DFT results

We ran DD-RSH-CAM with spin-orbit coupling on γ-indium monoselenide [R3m] and found that its offset of the lowest direct gap above the band gap calculated with DD-RSH-CAM is 0.00 eV.

We ran r2SCAN+rVV10 on the (10-1) surface of InV2O6 [C2/m] and found that its surface energy is 0.9 J/m^2.

We ran r2SCAN meta-GGA on Cs1 O6 Ta1 Te1 [P312] and found that its in-plane electron effective mass m*ab is 0.50 m₀ and its me* along c is 6.1 m₀.

When Mg2Zr2Zn15 [R-3m] is calculated with r2SCAN meta-GGA, the number of interstitial electrons per formula unit is 0.04.

We ran r2SCAN meta-GGA on KNa3Pa2S6 [C2/m] and found that its mean atomic volume is 25 Å³/atom.

When Bi2 Cd1 Pb1 [I-42d] is calculated with WC, the mean density of states in a window of roughly ±0.4 eV centred on EF is 0.289 states/eV per atom.

We ran r2SCAN meta-GGA on ordered Ba0.5Sr0.5Sn2 [F-43m] and found that its heat of formation is -0.5 eV/atom.

When TlCoVS3 [P21/m] is calculated with r2SCAN meta-GGA, the Co-projected spin moment magnitude from a calculation with spin-orbit coupling is 1.92 Bohr magnetons and the V-projected spin moment magnitude from a calculation with spin-orbit coupling is 1.57 Bohr magnetons.